First-principles data

r²SCAN+rVV10 run on ULu6O12 in R-3 finished: bulk modulus = 160 GPa